First-principles data

crystal	symmetry	case	theory	result
cadmium iodide CdI₂	R-3m, No. 166	two-dimensional crystal, 4-layer stack	r2SCAN+D3(BJ)	electron band mass 0.55 m_e
lead zinc oxide PbZn₂O₃	Immm, No. 71	pressurized to 10 GPa	HSE06+BSE	electron–hole binding energy of the lowest direct excitonic state 0.324 eV; EX (lowest bright state) 2.615 eV; n_BSE(589 nm) 2.769
Nb2Ir2InSb	I-42d	-	r2SCAN	bulk elastic modulus 184 GPa
rubidium magnesium neptunium fluoride Rb₂Mg₃NpF₁₂	R-3m, No. 166	-	r2SCAN	formation energy relative to the convex hull 54 meV/atom; atomisation energy per atom 4.87 eV/atom; ρ 4.55 g/cc; ΔEf with SOC -3.674 eV/atom